Q: What does r2SCAN+rVV10 give for RhGe2Te2Se2 [C2/m]?
A: The plasma frequency is 2.73 eV, the rms Fermi velocity is 4.72 ×10⁵ m/s, the resistivity times mean free path is 32.4 ×10⁻¹⁶ Ω m², the lowest plasma frequency is 2.29 eV, the highest plasma frequency is 3.32 eV and the resistivity times mean free path along best axis is 21.8 ×10⁻¹⁶ Ω m².

Q: What does r²SCAN give for HfTiMnIn [P4mm, #99]?
A: The plasma frequency is 3.66 eV, the rms Fermi velocity is 4.14 ×10⁵ m/s, the resistivity times mean free path is 16.1 ×10⁻¹⁶ Ω m², the lowest plasma frequency is 1.56 eV, the highest plasma frequency is 4.34 eV and the resistivity times mean free path along best axis is 11.6 ×10⁻¹⁶ Ω m².

Task: estimate the r²SCAN result for NbRh6In5 [Cmmm].
Answer: plasma frequency 3.60 eV, rms Fermi velocity 4.66 ×10⁵ m/s, resistivity times mean free path 18.4 ×10⁻¹⁶ Ω m², lowest plasma frequency 2.14 eV, highest plasma frequency 5.07 eV and resistivity times mean free path along best axis 9.68 ×10⁻¹⁶ Ω m²

Q: What does r²SCAN give for Pt3Tl2 [P63/mmc]?
A: The plasma frequency is 1.89 eV, the rms Fermi velocity is 5.59 ×10⁵ m/s, the resistivity times mean free path is 82.3 ×10⁻¹⁶ Ω m², the lowest plasma frequency is 1.87 eV, the highest plasma frequency is 1.93 eV and the resistivity times mean free path along best axis is 76.8 ×10⁻¹⁶ Ω m².

Q: What does r²SCAN give for SrNi₂RhGa₄ [R-3m, #166]?
A: The plasma frequency is 4.33 eV, the rms Fermi velocity is 5.45 ×10⁵ m/s, the resistivity times mean free path is 15.2 ×10⁻¹⁶ Ω m², the lowest plasma frequency is 2.08 eV, the highest plasma frequency is 5.10 eV and the resistivity times mean free path along best axis is 11.4 ×10⁻¹⁶ Ω m².

Q: What does r²SCAN give for Sr3Ni2Cu2P4 [P-3m1]?
A: The plasma frequency is 3.14 eV, the rms Fermi velocity is 4.79 ×10⁵ m/s, the resistivity times mean free path is 25.5 ×10⁻¹⁶ Ω m², the lowest plasma frequency is 0.17 eV, the highest plasma frequency is 3.84 eV and the resistivity times mean free path along best axis is 17.0 ×10⁻¹⁶ Ω m².

Q: What does r²SCAN give for Zr₂O [P-3m1, #164]?
A: The plasma frequency is 4.22 eV, the rms Fermi velocity is 6.32 ×10⁵ m/s, the resistivity times mean free path is 17.8 ×10⁻¹⁶ Ω m², the lowest plasma frequency is 3.42 eV, the highest plasma frequency is 5.49 eV and the resistivity times mean free path along best axis is 11.3 ×10⁻¹⁶ Ω m².

Q: What does r²SCAN give for Sc3Mg2Ir [Cmmm]?
A: The plasma frequency is 2.45 eV, the rms Fermi velocity is 2.88 ×10⁵ m/s, the resistivity times mean free path is 25.7 ×10⁻¹⁶ Ω m², the lowest plasma frequency is 2.12 eV, the highest plasma frequency is 2.67 eV and the resistivity times mean free path along best axis is 22.5 ×10⁻¹⁶ Ω m².

Task: estimate the r²SCAN result for Fe₃Ga₄ [C2/m, #12].
Answer: plasma frequency 1.50 eV, rms Fermi velocity 1.79 ×10⁵ m/s, resistivity times mean free path 44.5 ×10⁻¹⁶ Ω m², lowest plasma frequency 1.24 eV, highest plasma frequency 1.71 eV and resistivity times mean free path along best axis 37.8 ×10⁻¹⁶ Ω m²

Q: What does r²SCAN give for LaRuGe [I4/mmm, #139]?
A: The plasma frequency is 2.12 eV, the rms Fermi velocity is 3.55 ×10⁵ m/s, the resistivity times mean free path is 42.1 ×10⁻¹⁶ Ω m², the lowest plasma frequency is 1.76 eV, the highest plasma frequency is 2.28 eV and the resistivity times mean free path along best axis is 38.6 ×10⁻¹⁶ Ω m².

Task: estimate the r²SCAN result for PtZnGe [F-43m].
Answer: plasma frequency 7.93 eV, rms Fermi velocity 10.3 ×10⁵ m/s and resistivity times mean free path 8.20 ×10⁻¹⁶ Ω m²

Q: What does r²SCAN give for Zr₂Ni [C2/m, #12]?
A: The plasma frequency is 3.15 eV, the rms Fermi velocity is 2.75 ×10⁵ m/s, the resistivity times mean free path is 14.7 ×10⁻¹⁶ Ω m², the lowest plasma frequency is 2.60 eV, the highest plasma frequency is 3.67 eV and the resistivity times mean free path along best axis is 11.3 ×10⁻¹⁶ Ω m².

Q: What does r2SCAN+rVV10 give for TlSe-type In₀.₅Ga₀.₅Se?
A: The plasma frequency is 0.44 eV, the rms Fermi velocity is 2.47 ×10⁵ m/s, the resistivity times mean free path is 677 ×10⁻¹⁶ Ω m², the lowest plasma frequency is 0.41 eV, the highest plasma frequency is 0.46 eV and the resistivity times mean free path along best axis is 600 ×10⁻¹⁶ Ω m².

Task: estimate the r²SCAN result for Sc₄InGeC₂ [P-6m2, #187].
Answer: plasma frequency 4.40 eV, rms Fermi velocity 7.29 ×10⁵ m/s, resistivity times mean free path 22.0 ×10⁻¹⁶ Ω m², lowest plasma frequency 0.25 eV, highest plasma frequency 5.38 eV and resistivity times mean free path along best axis 14.7 ×10⁻¹⁶ Ω m²

Task: estimate the r2SCAN+rVV10 result for Ca₂PdSb [P2₁/m, #11].
Answer: plasma frequency 2.19 eV, rms Fermi velocity 2.99 ×10⁵ m/s, resistivity times mean free path 33.4 ×10⁻¹⁶ Ω m², lowest plasma frequency 1.48 eV, highest plasma frequency 2.57 eV and resistivity times mean free path along best axis 26.7 ×10⁻¹⁶ Ω m²

Q: What does r²SCAN give for Ti2AgN [R-3m]?
A: The plasma frequency is 2.62 eV, the rms Fermi velocity is 3.89 ×10⁵ m/s, the resistivity times mean free path is 29.8 ×10⁻¹⁶ Ω m², the lowest plasma frequency is 2.00 eV, the highest plasma frequency is 2.88 eV and the resistivity times mean free path along best axis is 23.8 ×10⁻¹⁶ Ω m².

Q: What does r²SCAN give for Pd₅AgZn₆ [Cmmm, #65]?
A: The plasma frequency is 6.99 eV, the rms Fermi velocity is 11.0 ×10⁵ m/s, the resistivity times mean free path is 11.7 ×10⁻¹⁶ Ω m², the lowest plasma frequency is 6.04 eV, the highest plasma frequency is 8.60 eV and the resistivity times mean free path along best axis is 8.23 ×10⁻¹⁶ Ω m².

Q: What does r²SCAN give for Ti2GeC [R-3m]?
A: The plasma frequency is 4.55 eV, the rms Fermi velocity is 4.35 ×10⁵ m/s, the resistivity times mean free path is 11.7 ×10⁻¹⁶ Ω m², the lowest plasma frequency is 3.77 eV, the highest plasma frequency is 4.89 eV and the resistivity times mean free path along best axis is 10.4 ×10⁻¹⁶ Ω m².

Task: estimate the r²SCAN result for La₂Rh₄CuSn₃ [P-4m2, #115].
Answer: plasma frequency 3.40 eV, rms Fermi velocity 4.29 ×10⁵ m/s, resistivity times mean free path 19.1 ×10⁻¹⁶ Ω m², lowest plasma frequency 2.45 eV, highest plasma frequency 3.78 eV and resistivity times mean free path along best axis 15.4 ×10⁻¹⁶ Ω m²

Q: What does r²SCAN give for ScMgSn₂ [I4/mmm, #139]?
A: The plasma frequency is 5.26 eV, the rms Fermi velocity is 6.55 ×10⁵ m/s, the resistivity times mean free path is 12.5 ×10⁻¹⁶ Ω m², the lowest plasma frequency is 4.76 eV, the highest plasma frequency is 5.49 eV and the resistivity times mean free path along best axis is 12.1 ×10⁻¹⁶ Ω m².

Task: estimate the r²SCAN result for Sc₆NbTe₂ [P-62m, #189].
Answer: plasma frequency 1.86 eV, rms Fermi velocity 1.85 ×10⁵ m/s, resistivity times mean free path 28.8 ×10⁻¹⁶ Ω m², lowest plasma frequency 1.68 eV, highest plasma frequency 2.17 eV and resistivity times mean free path along best axis 20.9 ×10⁻¹⁶ Ω m²

Task: estimate the r²SCAN result for La3AuGe [P-1].
Answer: plasma frequency 1.84 eV, rms Fermi velocity 2.34 ×10⁵ m/s, resistivity times mean free path 36.7 ×10⁻¹⁶ Ω m², lowest plasma frequency 1.70 eV, highest plasma frequency 2.03 eV and resistivity times mean free path along best axis 31.2 ×10⁻¹⁶ Ω m²

Task: estimate the r²SCAN result for Sr8Rh3TaO16 [I-4].
Answer: plasma frequency 1.55 eV, rms Fermi velocity 2.40 ×10⁵ m/s, resistivity times mean free path 53.6 ×10⁻¹⁶ Ω m², lowest plasma frequency 0.09 eV, highest plasma frequency 1.89 eV and resistivity times mean free path along best axis 35.8 ×10⁻¹⁶ Ω m²

Q: What does r²SCAN give for Cu₂AuSnSe₄ [I-42m, #121]?
A: The plasma frequency is 2.78 eV, the rms Fermi velocity is 3.72 ×10⁵ m/s, the resistivity times mean free path is 24.7 ×10⁻¹⁶ Ω m², the lowest plasma frequency is 2.76 eV, the highest plasma frequency is 2.82 eV and the resistivity times mean free path along best axis is 24.1 ×10⁻¹⁶ Ω m².